{"compound": "Ba₃Ta₂O₈", "space_group": "R3̄m", "method": "WC", "unit cell volume (hexagonal axes, 39 atoms) [Å³]": 666.5}
{"compound": "RbAgZnSe₂", "space_group": "Cmme", "method": "r2SCAN meta-GGA", "unit cell volume (20 atoms) [Å³]": 560.1, "volume per atom [Å³]": 28.01}
{"compound": "damiaoite (PtIn₂)", "method": "SevenNet-l3i5 (machine-learned potential)", "cell volume [Å³]": 272.6, "number of atoms in the cell": 12}
{"compound": "BaGe₂As₂", "space_group": "P4₂mc", "method": "r2SCAN+rVV10", "unit cell volume (Z = 4) [Å³]": 529.2}
{"compound": "ScMn2P2", "space_group": "I4/mmm", "method": "SevenNet-l3i5 (machine-learned potential)", "remark": "doubtful: it relaxed to a cell whose proportions differ from the given one's by over 8%", "conventional cell volume [Å³]": 136.8, "number of atoms in the cell": 10, "volume per atom [Å³]": 13.68}
{"compound": "Rb₃V₅O₁₄", "space_group": "P31m", "method": "r2SCAN meta-GGA", "unit cell volume [Å³]": 348.7, "number of atoms in the cell": 22}
{"compound": "Ta₂WB₂", "space_group": "Cmmm", "method": "DFT (PBE)", "cell volume V [Å³]": 123.5, "number of formula units Z": 2}
{"compound": "RbTaS₃", "space_group": "P6₃mc", "method": "r2SCAN+rVV10", "unit cell volume [Å³]": 258.0, "number of atoms in the cell": 10}
{"compound": "YMnNiGe2", "space_group": "I-4m2", "method": "r2SCAN meta-GGA", "cell volume V [Å³]": 169.2, "number of formula units Z": 2}
{"compound": "BaBi4O6Br2", "space_group": "I4/mmm", "method": "r2SCAN+D3(BJ)", "conventional cell volume (26 atoms) [Å³]": 510.5}
{"compound": "Ti₂CuIn", "space_group": "I4/mmm", "method": "MACE-MPA-0 (machine-learned potential)", "volume of the conventional unit cell [Å³]": 135.9, "number of atoms in the cell": 8}
{"compound": "CaGe", "space_group": "Pnma", "method": "r2SCAN meta-GGA", "conventional cell volume (Z = 8) [Å³]": 392.6, "volume per atom [Å³]": 24.54}